Simulation summary

| Crystal | Space group | Method | Result |
|---|---|---|---|
| mohite (dicopper tin trisulfide) | - | r²SCAN | unit cell volume 479.5 Å³; number of atoms in the cell 24 |
| Hg3SO4 | C2 | r2SCAN+rVV10 | cell volume 278.9 Å³; number of atoms in the cell 16 |
| hexagonal vanadium disilicide | - | mBEEF | cell volume V 111.4 Å³; number of atoms in the cell 9; volume per atom 12.38 Å³ |
| PbSrSe2 | P4/mmm | r²SCAN | cell volume (4 atoms) 120.6 Å³ |
| AgGaAl2C | R-3m | r²SCAN | unit-cell volume (hexagonal axes, 30 atoms) 421.2 Å³ |
| Al3AgAs2Se2 | P-4m2 | r2SCAN+D3(BJ)-ATM | unit-cell volume 188.1 Å³; number of atoms in the cell 8 |
| Zn3Cu6As4S12 | R3 | r²SCAN | volume of the unit cell (hexagonal axes, 75 atoms) 1433 Å³ |
| ZrTiB4 | P6/mmm | PBEsol | conventional cell volume 55.30 Å³; number of formula units Z 1 |
| CdMgS2 | Pmc2_1 | PET-OMat-S (machine-learned potential) | volume of the conventional unit cell 196.6 Å³; number of formula units Z 2; volume per atom 24.58 Å³ |
| Ca7HfB6O18 | R-3 | r²SCAN | cell volume V (hexagonal axes, Z = 3) 1179 Å³ |
| Al2InP3 | Pmm2 | r²SCAN | cell volume V 264.8 Å³; number of atoms in the cell 12; volume per atom 22.06 Å³ |
| GaCo2Ge | Fm-3m | r²SCAN | conventional cell volume (Z = 4) 188.5 Å³; volume per atom 11.78 Å³ |
| Mo2RuS4 | P-1 | r²SCAN | unit-cell volume 273.7 Å³; number of formula units Z 2; volume per atom 19.55 Å³ |
| rutile MoO2 | P42/mnm | LDA | volume of the unit cell 62.75 Å³; number of formula units Z 2 |
| Ti2Bi2Sr2OF2 | I4/mmm | r²SCAN | unit cell volume 367.4 Å³; number of formula units Z 2 |
| Al4CO4 (aluminum tetraoxycarbide) | Cmc2_1 | HSE06 | unit cell volume (36 atoms) 446.0 Å³ |